Calculated properties

## Co8GeSi2 (Immm)
r2SCAN meta-GGA results
mass density: 7.96 g/cm³
decomposition energy ΔE_d (compound minus competing phases): 92 meV atom⁻¹
energy of cohesion: 4.74 eV per atom
density of states at the Fermi level: 0.58 per eV per atom

## holmium nickel germanide (HoNiGe) (Pnma)
r2SCAN meta-GGA results
mass density: 9.49 g/cm³
decomposition energy ΔE_d (compound minus competing phases): -42 meV atom⁻¹
density of states at the Fermi level: 0.53 per eV per atom

## Ag2CdSeSiTe3 (Cm)
r2SCAN+rVV10 results
mass density: 5.77 g/cm³
decomposition energy ΔE_d (compound minus competing phases): 41 meV atom⁻¹
energy of cohesion: 3.07 eV per atom

## HfAuIn intermetallic (F-43m)
DFT-LDA results
mass density: 12.82 g/cm³
decomposition energy ΔE_d (compound minus competing phases): -21 meV atom⁻¹

## S4Se2TiZr2 (P3m1)
HSE06+D3 results
mass density: 4.160 g/cm³
nearest-neighbor distance averaged over all atoms: 2.539 Å
a-axis lattice constant: 3.619 Å
unit cell dimension c: 18.18 Å
⟨d_NN⟩ (Zr site, 6-fold coordination): 2.599 Å

## amorphous Ge2Sb2Se4Te
r2SCAN+rVV10 results
remark: a learned potential made the glass
ρ: 5.03 g/cm³

## glassy Se0.56As0.29Ge0.15
r2SCAN+rVV10 results
remark: a learned potential made the glass
ρ: 4.283 g/cm³
Young's modulus E: 15.682 GPa
⟨CN⟩: 2.593
mean bond length: 2.416 Å
formation energy per atom: -0.101 eV per atom

## K2S2Sc2SeTe (Cm)
r2SCAN meta-GGA results
mass density: 3.498 g/cm³
nearest-neighbor distance averaged over all atoms: 2.822 Å
a-axis lattice constant: 15.30 Å
b: 3.990 Å
unit cell dimension c: 6.891 Å
conventional-cell β: 97.92 °

## amorphous B37Al29Si25Ti9 oxide
r2SCAN+rVV10 results
remark: a learned potential made the glass
ρ: 2.377 g/cm³
Young's modulus E: 62.714 GPa
avg. CN of cations: 3.860
mean bond length: 1.638 Å
formation energy per atom: -2.878 eV per atom

## lithium ruthenium tantalum oxide (Li32RuTa31O64) (Amm2)
r2SCAN meta-GGA results
mass density: 9.50 g/cm³
decomposition energy ΔE_d (compound minus competing phases): 40 meV atom⁻¹
energy of cohesion: 6.34 eV per atom

## ordered CaTe0.25S0.75 (Pm-3m)
r2SCAN meta-GGA results
mass density: 3.11 g/cm³
decomposition energy ΔE_d (compound minus competing phases): 100 meV atom⁻¹
energy of cohesion: 4.66 eV per atom

## M-yttrium orthoniobate
rev-vdW-DF2 results
mass density: 5.52 g/cm³
decomposition energy ΔE_d (compound minus competing phases): -105 meV atom⁻¹
experiment: density 5.57 g/cm³ (β-fergusonite, calculated from cell)

## strontium magnesium rhenium oxide (Sr4MgRe2O12) (R-3m)
r2SCAN meta-GGA results
mass density: 6.58 g/cm³

## melt-quenched amorphous Co0.45Fe0.36Y0.19
r2SCAN meta-GGA results
remark: a learned potential made the glass
ρ: 7.046 g/cm³
formation energy per atom: 0.032 eV per atom

## amorphous Si29Sn29In26Zn16 oxide
r2SCAN+rVV10 results
remark: a learned potential made the glass
ρ: 5.318 g/cm³
Young's modulus E: 101.623 GPa
avg. CN of cations: 4.991
mean bond length: 1.980 Å
formation energy per atom: -2.103 eV per atom

## tantalum silicide (TaSi) (Cm)
r2SCAN meta-GGA results
mass density: 11.33 g/cm³
decomposition energy ΔE_d (compound minus competing phases): 105 meV atom⁻¹
energy of cohesion: 6.79 eV per atom
density of states at the Fermi level: 0.41 per eV per atom

## TiMn2Rh intermetallic (P4mm)
r2SCAN meta-GGA results
mass density: 7.42 g/cm³
decomposition energy ΔE_d (compound minus competing phases): 40 meV atom⁻¹
energy of cohesion: 4.56 eV per atom
density of states at the Fermi level: 0.49 per eV per atom

## AsLa2Si (Cmcm)
r2SCAN+rVV10 results
mass density: 5.64 g/cm³
decomposition energy ΔE_d (compound minus competing phases): 36 meV atom⁻¹
energy of cohesion: 5.37 eV per atom
density of states at the Fermi level: 0.45 per eV per atom

## CuPdSe2Te2 (P2), m/n superlattice, m = 2, n = 2
r2SCAN meta-GGA results
mass density: 7.340 g/cm³
nearest-neighbor distance averaged over all atoms: 2.548 Å
a-axis lattice constant: 5.012 Å
b: 7.713 Å
unit cell dimension c: 6.834 Å
conventional-cell β: 92.97 °

## BiFO2 (P4/mmm)
r2SCAN meta-GGA results
mass density: 6.00 g/cm³
decomposition energy ΔE_d (compound minus competing phases): 489 meV atom⁻¹
energy of cohesion: 3.19 eV per atom
density of states at the Fermi level: 0.22 per eV per atom

## Br2S2Sn3 (C2/m)
optB86b-vdW results
mass density: 4.84 g/cm³
decomposition energy ΔE_d (compound minus competing phases): 32 meV atom⁻¹

## La3Pd4Sb4 (Immm)
r2SCAN meta-GGA results
mass density: 8.14 g/cm³

## hafnium titanium molybdenum oxide (HfTiMoO7) (P21/m)
r2SCAN+rVV10 results
mass density: 6.03 g/cm³
energy of cohesion: 6.68 eV per atom

## Ba2ClP (R-3m)
r2SCAN meta-GGA results
mass density: 3.98 g/cm³
decomposition energy ΔE_d (compound minus competing phases): -53 meV atom⁻¹
energy of cohesion: 4.16 eV per atom
experiment: density 4.01 g/cm³ (anti-α-NaFeO2 type)